Simulation summary

r²SCAN+rVV10 run on SrSc2Se4 (space group Pnma) finished: Sc 3d electron count per atom (filled states) = 1.6, Se 4p electron count per atom (filled states) = 4.9, normalized first moment of the occupied Se 4p projected density of states about the VBM = -2.28 eV
r²SCAN run on YRh4In3 (space group R-3m) finished: Y 4d electron count per atom (filled states) = 2.1, EF-referenced center of mass of the occupied Y 4d partial DOS = -3.21 eV, Rh 4d electron count per atom (filled states) = 8.5, EF-referenced center of mass of the occupied Rh 4d partial DOS = -2.59 eV, In 5s electron count per atom (filled states) = 1.0, EF-referenced center of mass of the occupied In 5s partial DOS = -6.81 eV
r²SCAN+rVV10 run on C17H18N2O2 (space group P-1) finished: C 2p electron count per atom (filled states) = 2.8, normalized first moment of the occupied C 2p projected density of states about the VBM = -5.20 eV, H 1s electron count per atom (filled states) = 0.7, normalized first moment of the occupied H 1s projected density of states about the VBM = -5.94 eV, O 2p electron count per atom (filled states) = 4.4, normalized first moment of the occupied O 2p projected density of states about the VBM = -4.23 eV
r²SCAN+rVV10 run on SrSbAs (space group Pm) finished: As 4p electron count per atom (filled states) = 3.9, EF-referenced center of mass of the occupied As 4p partial DOS = -3.04 eV
r²SCAN run on Hf2NbFe8Al (space group R3m) finished: Hf 5d electron count per atom (filled states) = 3.2, EF-referenced center of mass of the occupied Hf 5d partial DOS = -2.51 eV, Nb 4d electron count per atom (filled states) = 4.3, EF-referenced center of mass of the occupied Nb 4d partial DOS = -2.59 eV, Fe 3d electron count per atom (filled states) = 6.8, EF-referenced center of mass of the occupied Fe 3d partial DOS = -2.48 eV
r²SCAN run on ordered In1.75Ga0.25Sn (space group C2/m) finished: In 5s electron count per atom (filled states) = 1.3, EF-referenced center of mass of the occupied In 5s partial DOS = -4.85 eV, In 5p electron count per atom (filled states) = 1.7, EF-referenced center of mass of the occupied In 5p partial DOS = -3.68 eV, Ga 4s electron count per atom (filled states) = 1.2, EF-referenced center of mass of the occupied Ga 4s partial DOS = -5.83 eV